Task: estimate the r2SCAN result for In₂Sn₇ (P3̄1m).
Answer: width of the energy range where the principal components of Re ε differ in sign 0.00 eV and average interband contribution to Im(ε) in the 800–2500 nm range 56

Task: estimate the r2SCAN result for In₄NiRhSr₂ (Amm2).
Answer: width of the energy range where the principal components of Re ε differ in sign 0.00 eV and average interband contribution to Im(ε) in the 800–2500 nm range 32

Q: What does r2SCAN give for ordered Zr₃In₀.₇₅Al₀.₂₅ (P4/mmm)?
A: The width of the energy range where the principal components of Re ε differ in sign is 0.00 eV and the average interband contribution to Im(ε) in the 800–2500 nm range is 50.

Q: What does r2SCAN give for Ru₃Ta (R3̄m)?
A: The width of the energy range where the principal components of Re ε differ in sign is 0.00 eV and the average interband contribution to Im(ε) in the 800–2500 nm range is 77.

Q: What does r2SCAN+rVV10 give for ZnSbN (Cm)?
A: The width of the energy range where the principal components of Re ε differ in sign is 1.88 eV and the average interband contribution to Im(ε) in the 800–2500 nm range is 6.3.

Q: What does r2SCAN give for Au₃Ga₂Sn (Pmma)?
A: The width of the energy range where the principal components of Re ε differ in sign is 0.00 eV and the average interband contribution to Im(ε) in the 800–2500 nm range is 54.

Task: estimate the r2SCAN result for GaPd₃Si₄Sr₂ (P4̄m2).
Answer: width of the energy range where the principal components of Re ε differ in sign 0.00 eV and average interband contribution to Im(ε) in the 800–2500 nm range 34

Task: estimate the r2SCAN result for Nb₂NiZn₃ (P6₃/mmc).
Answer: width of the energy range where the principal components of Re ε differ in sign 0.00 eV and average interband contribution to Im(ε) in the 800–2500 nm range 51

Task: estimate the r2SCAN result for MgNi₈Zr₃ (R3m).
Answer: width of the energy range where the principal components of Re ε differ in sign 0.00 eV and average interband contribution to Im(ε) in the 800–2500 nm range 60

Q: What does r2SCAN give for Al₄Au₃Ba₂Ge (P4̄m2)?
A: The width of the energy range where the principal components of Re ε differ in sign is 0.00 eV and the average interband contribution to Im(ε) in the 800–2500 nm range is 41.

Task: estimate the r2SCAN result for In₂Pt₂Sr (P2₁/m).
Answer: width of the energy range where the principal components of Re ε differ in sign 0.00 eV and average interband contribution to Im(ε) in the 800–2500 nm range 37

Task: estimate the r2SCAN+rVV10 result for SbSe₄Ti (C2/m).
Answer: width of the energy range where the principal components of Re ε differ in sign 0.20 eV and average interband contribution to Im(ε) in the 800–2500 nm range 9.8